With r²SCAN+rVV10 with HSE06 band edges, we obtain for Cr on Cd's site in HgCd2Te2Se (Cmc21) a (0/+1) donor level above the valence band of 0.40 eV and a (0/+1) donor level below the conduction band of 0.61 eV.

With DFT-HSE06, we obtain for Cr substituting for Zn in orthorhombic Cu2GeS2Se2Zn (Pmn2_1, orthorhombic) a (0/+1) donor level above the valence band of 0.04 eV, a (0/+1) donor level below the conduction band of 1.41 eV, a (-1/0) acceptor level above the valence band of 1.28 eV and a (-1/0) acceptor level below the conduction band of 0.17 eV.

With r²SCAN+rVV10 with HSE06 band edges, we obtain for O substituting for P in orthorhombic GeP2 (Pbam, orthorhombic) (4h site at (0.05, 0.9, 0.5)) (remark: further charges may be stable) a (-1/+1) transition level above the valence band of 0.89 eV and a (-1/+1) transition level below the conduction band of 0.75 eV.

Calculations on Cl substituting for S in hexagonal GaS (P-6m2, hexagonal) (2i site at (2/3, 1/3, 0.15)) with DFT-HSE06 yield a (0/+1) donor level above the valence band of 1.70 eV, a (0/+1) donor level below the conduction band of 0.70 eV, a (-1/0) acceptor level above the valence band of 1.80 eV and a (-1/0) acceptor level below the conduction band of 0.60 eV.

Calculations on a H interstitial defect in orthorhombic AuBaLaS2Se (Cmcm, orthorhombic) with r²SCAN+rVV10 with HSE06 band edges yield a (-1/+1) transition level above the valence band of 1.47 eV and a (-1/+1) transition level below the conduction band of 0.96 eV.

With DFT-r2SCAN, we obtain for W on Hf's site next to Y on Zr's site in HfZrO4 (Pc) (an ordered alloy) (remark: some electrons of W_Hf–Y_Zr(-5) may be the host's own; some electrons of W_Hf–Y_Zr(-7) may be the host's own; W_Hf–Y_Zr(-7) may not be converged) a (-7/-5) transition level above the valence band of 4.71 eV.

Calculations on Ta on La's site in LaTaO4 (Cmc21) with r²SCAN with HSE06 band edges (remark: The perfect crystal gains by a distortion that a defect or a carrier set off in another calculation, so it is probably unstable at 0 K, and these numbers are for the undistorted form) yield a (+1/+2) double donor level above the valence band of 4.34 eV and a (+1/+2) double donor level below the conduction band of 0.57 eV.

Calculations on Ba vacancy in BaZnAsF (P4/nmm) with r²SCAN with HSE06 band edges yield a (-1/0) acceptor level above the valence band of 0.04 eV, a (-1/0) acceptor level below the conduction band of 0.97 eV, a (-2/-1) double acceptor level above the valence band of 0.15 eV and a (-2/-1) double acceptor level below the conduction band of 0.86 eV.

With r²SCAN with HSE06 band edges, we obtain for Na on Sr's site in Sr2Sn (Pnma) (site 4c at 0.15 0.25 0.57) a (-1/0) acceptor level above the valence band of 0.01 eV and a (-1/0) acceptor level below the conduction band of 0.58 eV.

With r²SCAN+rVV10 with HSE06 band edges, we obtain for Gd substituting for Ag in monoclinic AgBaScSe3 (P2_1/m, monoclinic) (remark: further charges may be stable; 4f levels left out) a (+1/+2) double donor level above the valence band of 1.30 eV, a (+1/+2) double donor level below the conduction band of 0.11 eV, a (0/+1) donor level above the valence band of 1.39 eV and a (0/+1) donor level below the conduction band of 0.03 eV.

With r²SCAN with HSE06 band edges, we obtain for V on Ru's site in Ru3Al2Si3 (P-1) (site 2i at 0.04 0.29 0.42) (remark: further charges may be stable) a (-3/-2) triple acceptor level above the valence band of 0.32 eV and a (-3/-2) triple acceptor level below the conduction band of 0.28 eV.

Calculations on interstitial H in Cu2CdGeTeSe3 (Cm) with r²SCAN+rVV10 with HSE06 band edges yield a (-1/+1) transition level above the valence band of 0.58 eV and a (-1/+1) transition level below the conduction band of 0.21 eV.

Calculations on Hf substituting for Zr complexed with a missing Zr atom in monoclinic O2Zr (P2_1/c, monoclinic) with PBE0 (remark: the host may rearrange around Hf_Zr–v_Zr(-1); Hf_Zr–v_Zr can rearrange into a lower defect) yield a (-4/-1) transition level above the valence band of 2.39 eV.

With DFT-HSE06, we obtain for the C–vacancy pair in Ge a (-1/0) acceptor level above the valence band of 0.19 eV, a (-1/0) acceptor level below the conduction band of 0.56 eV, a (-2/-1) double acceptor level above the valence band of 0.41 eV, a (-2/-1) double acceptor level below the conduction band of 0.34 eV, a (-3/-2) triple acceptor level above the valence band of 0.61 eV and a (-3/-2) triple acceptor level below the conduction band of 0.14 eV.

Calculations on Mg substituting for Ga complexed with Mg substituting for Ga in GaP with DFT-r2SCAN yield a (-2/-1) double acceptor level above the valence band of 0.28 eV.

Calculations on Ge on a lattice site complexed with N on a lattice site in cubic diamond (C) with DFT-r2SCAN yield a (0/+1) donor level above the valence band of 2.94 eV and a (-1/0) acceptor level above the valence band of 3.83 eV.

Calculations on Al substituting for Si in tetragonal BeP4Si2Zn (I-4, tetragonal) (Wyck. 2b, frac. coords. 0 0 0.5) with r²SCAN with HSE06 band edges yield a (-1/0) acceptor level above the valence band of 0.07 eV and a (-1/0) acceptor level below the conduction band of 1.90 eV.

Calculations on Te on Sb's site in Pa3Rh3Sb4 (I-43d) with r²SCAN with HSE06 band edges (remark: further charges may be stable) yield a (0/+1) donor level above the valence band of 0.89 eV and a (0/+1) donor level below the conduction band of 0.02 eV.

Calculations on Ge substituting for Y complexed with a missing Y atom in cubic O3Y2 (Ia-3, cubic) with DFT-r2SCAN (remark: Ge_Y–v_Y(-4) may not be converged) yield a (-4/-2) transition level above the valence band of 3.77 eV.

Calculations on a Si-on-Zn antisite in chalcopyrite As2SiZn (I-42d, tetragonal) with r²SCAN with HSE06 band edges yield a (+1/+2) double donor level above the valence band of 1.00 eV, a (+1/+2) double donor level below the conduction band of 0.77 eV, a (0/+1) donor level above the valence band of 1.27 eV and a (0/+1) donor level below the conduction band of 0.50 eV.

Calculations on N substituting for Te in orthorhombic BeHg2Te3 (Cmc2_1, orthorhombic) (Wyck. 4a, frac. coords. 0 0.37 0.84) with r²SCAN+rVV10 with HSE06 band edges yield a (-1/0) acceptor level above the valence band of 0.02 eV and a (-1/0) acceptor level below the conduction band of 1.20 eV.

Calculations on Ca on Al's site next to Ge on Al's site in wurtzite AlN (P63mc) with PBE0 yield a (+1/+2) double donor level above the valence band of 0.47 eV, a (0/+1) donor level above the valence band of 1.03 eV and a (-2/0) transition level above the valence band of 5.52 eV.

With r²SCAN with HSE06 band edges, we obtain for Li substituting for Cd in tetragonal BeCdS2 (I-42d, tetragonal) a (0/+1) donor level above the valence band of 0.32 eV, a (0/+1) donor level below the conduction band of 3.20 eV, a (-1/0) acceptor level above the valence band of 0.48 eV and a (-1/0) acceptor level below the conduction band of 3.05 eV.

With DD-RSH-CAM, we obtain for a H interstitial defect in zircon-type AsO4Y a (-1/+1) transition level above the valence band of 5.65 eV and a (-1/+1) transition level below the conduction band of 2.50 eV.